Simulation summary

[r2SCAN+rVV10] C14H18ClN3O4 [P-1]: electron DOS effective mass = 9.6 m₀, Nc at 300 K = 7.5e+20 per cm³, ΔE to next CB = 0.13 eV, mh* = 27 m₀, hole density-of-states effective mass = 11 m₀, valence-band effective DOS at 300 K = 9.2e+20 per cm³
[r2SCAN+rVV10] K2CoS2 [Ibam], at 300 K: lattice thermal conductivity κL = 1.9 W m-1 K-1, lattice thermal conductivity κ_pure of isotopically pure material = 1.9 W m-1 K-1, phonon thermal conductivity for a grain size of 100 nm = 1.5 W m-1 K-1, thermal diffusivity of the lattice = 1.2 mm²/s, constant-volume heat capacity = 1.55 MJ/(m³ K), heat-capacity-weighted mean anharmonic linewidth relative to frequency (%) = 2.8